Calculated properties

## ScAlN2 (P4/nmm), (101) surface, 11.5 Å film
HSEsol results
computed band gap: 0.9 eV

## Rb₂Sc₂Sb₂S (No. 139)
r2SCAN+rVV10 results
computed band gap: 0.0 eV

## In₆IrO₁₂ (No. 148)
HSE06 hybrid DFT results
computed band gap: 1.9 eV

## V2OF5 (P1)
HSE06 hybrid DFT results
computed band gap: 2.8 eV

## Mo₄Co₃Ir (No. 25), at 6 GPa
DFT-LDA results
computed band gap: 0.0 eV

## C₁₅H₁₁FN₂O₃S (No. 2)
HSE06 hybrid DFT results
computed band gap: 3.4 eV

## Ag₄TeO₅ (No. 87)
HSE06 hybrid DFT results
computed band gap: 0.9 eV

## Ba2NiZn (R3m)
HSE06 hybrid DFT results
computed band gap: 0.0 eV

## PbBi₂O₄ (No. 12)
HISS results
computed band gap: 2.5 eV

## Nd₇O₅(SeO₃)₄Cl₃ (No. 2)
HSE06 hybrid DFT results
remark: 4f levels left out
computed band gap: 5.4 eV

## Sr₂Ce₂Ge₂O (No. 139)
r2SCAN meta-GGA results
computed band gap: 0.0 eV

## β-BiF₃
GW (G₀W₀@r2SCAN) results
computed band gap: 7.4 eV